r2SCAN+rVV10 gives Ba3In2Se6 [C2/c] a distance between the nearest indium and selenium atoms of 2.53 Å and a distance between the nearest barium and selenium atoms of 3.25 Å.

r2SCAN-L predicts that the point defect V_Zr[0] (13-fold site) in OSc3Zr [Cm] (30 atoms per supercell) has an average DOS within approximately ±0.4 eV of the Fermi level of 1.083 states/eV per atom.

DFT (PBEsol) gives a (1 0 0)-oriented surface of Ca4S5Sr [C2/m] (17.5 Å thick layer) a surface ionization potential of 4.4 eV.

DFT (r2SCAN) predicts that FeNiTa4 [I422] has an average partial charge on tantalum by Bader partitioning of 0.63 e, an average partial charge on iron by Bader partitioning of -1.18 e and an average partial charge on nickel by Bader partitioning of -1.35 e.

r2SCAN+rVV10 with HSE06 band edges gives P6/mmm HfB2(10-11) on R-3c Ga2O3(0001) (remark: this method failed a lab check: a barrier's change between two metals on one substrate) an Ec − EF at the interface of 0.819 eV and an EF − Ev at the interface of 3.82 eV.

DFT (r2SCAN) gives ClO3SeTm [Pnma] a u_rms(Tm) along a at 298 K of 0.097 Å, a u_rms(Tm) along b at 298 K of 0.076 Å, a root-mean-square displacement of thulium along the c axis at 298 K of 0.079 Å, a u_rms(Se) along a at 298 K of 0.092 Å, a u_rms(Se) along b at 298 K of 0.094 Å and a root-mean-square displacement of selenium along the c axis at 298 K of 0.095 Å.

MS0 gives BeCd2SeTe2 [I-4m2] a CBM effective mass of 0.14 m_0.

r2SCAN+rVV10 with HSE06 band edges predicts that the point defect V_In in AlCu2InTe4 [I-4] (in the growth limit that most favours this defect) (remark: further charges may be stable) has a formation energy (charge 0, Fermi level at VBM) of 2.29 eV, a formation energy (charge -1, Fermi level at VBM) of 2.34 eV, a formation energy (charge -2, Fermi level at VBM) of 2.71 eV and a formation energy (charge -3, Fermi level at VBM) of 3.45 eV.

DFT (r2SCAN) predicts that AuInLaZn2 [I-4m2] has a 450 nm reflectance of 37 %, a 550 nm reflectance of 56 %, a 633 nm reflectance of 55 % and a 650 nm reflectance of 54 %.

DFT (r2SCAN) gives GaGe2NiSr [I-4m2] an unscreened Drude plasma energy of 3.99 eV, a lowest unscreened intraband plasma energy over electric-field directions of 2.95 eV, a lowest-energy plasmon of 14.51 eV, a Q_LSP (−ε′/ε″) at 633 nm of 0.06, a solar energy absorption of an opaque layer of 45 % and a light transmittance τv of a 10 nm layer of 27 %.

DFT (r2SCAN) predicts that AgAlBa3 [P21/m] has a cohesive energy per atom of 2.67 eV/atom and a ρ of 4.33 g cm⁻³.

DFT (r2SCAN) predicts that CoRhScZr [F-43m] has an average partial charge on scandium by Bader partitioning of 1.54 e, an average partial charge on zirconium by Bader partitioning of 1.48 e, an average partial charge on cobalt by Bader partitioning of -1.06 e and an average partial charge on rhodium by Bader partitioning of -1.97 e.

r2SCAN+rVV10 predicts that Fm-3m TaN(100) on I-42d CuAlSe2(110) (remark: this method failed a lab check: work of separation) has a work of separation W_sep of 1.15 J/m2.

DFT (r2SCAN) predicts that Ca2IrP2Pd [Pmc21] has a distance between the nearest iridium and phosphorus atoms of 2.23 Å, a distance between the nearest palladium and phosphorus atoms of 2.29 Å and a distance between the nearest calcium and phosphorus atoms of 2.95 Å.

r2SCAN+rVV10 gives BrCuHgS [Pmma] a ρ of 6.65 g cm⁻³. When BrCuHgS (orthorhombic) is measured, the density is 6.58 g/cm³ (295 K, calculated from X-ray cell).

r2SCAN + SOC predicts that Al2Co3Ir2Ti [P-4m2] has a magneto-crystalline anisotropy energy density K_MCA of -3.46 MJ/m³, a magnetocrystalline anisotropy (MCA) of -0.75 meV per magnetic atom and a μ₀M_spin of 0.53 T.

r2SCAN + SOC predicts that electrons in Al4MgO7 [C2/c] has a thermoelectric power at 900 K and a carrier density of 1e+18 cm⁻³ of -522 uV/K, a thermoelectric power at 900 K and a carrier density of 1e+19 cm⁻³ of -326 uV/K and a thermoelectric power at 900 K and a carrier density of 1e+20 cm⁻³ of -146 uV/K.

DFT (r2SCAN) gives Cu6MnS8Ta [P-4m2] an ab-plane hole mass of 2.1 m_0 and a mh* along c of 1.1 m_0.

r2SCAN+rVV10 predicts that AuGaTe2 [P1] has a calculated minimum direct band gap with spin-orbit coupling of 1.05 eV.

r2SCAN + SOC gives Mo2Fe3Ge [R-3m] a magneto-crystalline anisotropy energy density K_MCA of -2.91 MJ/m³, a magnetocrystalline anisotropy (MCA) of -0.48 meV per magnetic atom and a μ₀M_spin of 1.14 T.

DFT (r2SCAN) gives ILi6PS5 [Cc] an electron density-of-states effective mass of 0.44 m_0, a conduction band effective density of states Nc at 300 K of 7.3e+18 cm^-3, an energy distance from the lowest conduction band to the next of 0.64 eV, a hole eff. mass of 2.4 m_0, a hole density-of-states effective mass of 2.7 m_0 and a hole effective density of states (Nv) at 300 K of 1.1e+20 cm^-3.

TM predicts that HfTiZr6Pd4 [I4mm] has a V/N of 19 Å3/atom.

DFT (r2SCAN) gives CdCl8Li3Na3 [R-3m] an ab-plane hole mass of 2.6 m_0 and a mh* along c of 5.0 m_0.

DFT (LDA) gives AuCd-type IrMo (-3% strain applied along the [001] axis) a lowest optical phonon frequency at Γ (imaginary shown as negative) of 100.0 1/cm.

PBEsol+D3(BJ) gives wurtz-stannite AgCd2GaS4 ((001) plane strained biaxially by -1.5%) a harmonic mean of the directional hole effective masses of 0.417 m_0.

hybrid DFT (HSE06) predicts that BaZr(BO3)2 (barium zirconium borate) [R-3c] has a lattice thermal conductivity along the a axis at 300 K from the Boltzmann transport equation with HSE06 of 2.43 W/(m·K), a phononic thermal conductivity κph parallel to the crystallographic b axis at 300 K from the BTE at the HSE06 level of 2.43 W/(m·K), a lattice thermal conductivity along the c axis at 300 K (BTE, HSE06) of 1.88 W/(m·K), a phonon mean-free-path at a normalised accumulated thermal conductivity of 0.5 at 300 K (Peierls–Boltzmann equation, HSE06) of 7.7 nm, an isotropic average of κl at 300 K in the absence of isotopic disorder (HSE06 Boltzmann transport calculation) of 2.28 W/(m·K) and a proportion of heat-carrying phonon scattering due to 4-phonon interactions at 300 K (Peierls-Boltzmann equation, HSE06 hybrid functional) of 25.5 %.

r2SCAN+rVV10 gives AgCo2InTe6 [P21] a V/N of 25 Å3/atom.

r2SCAN+U predicts that MnO6SnTe [P-31c] has an elastic constant C11 of 281 GPa, an elastic constant C12 of 138 GPa, an elastic constant C13 of 68.0 GPa, an elastic constant C33 of 139 GPa, an elastic constant C44 of 44.4 GPa and an elastic constant C15 of -3.7 GPa.

HLE17 gives CdHg2Se3 [Cmc21] a calculated band-gap energy of 0.4 eV.

r2SCAN+rVV10 shifted to the HSE06 gap gives P2S6Ti [Fdd2] a n∞ of 2.48, an electronic dielectric constant of 6.14, a refractive index n (λ = 589 nm) of 2.86, a Δn(λ → ∞) of 0.287, a Δn(589 nm) of 0.520 and a photon energy at which the direct absorption coefficient reaches 1 μm⁻¹ of 2.36 eV.

DFT (r2SCAN) gives YSn3 on InAs (001) an interface energy of -0.24 J/m2.

DFT (r2SCAN) predicts that Ca4S5Y [I4/mmm] has a K0 of 68 GPa.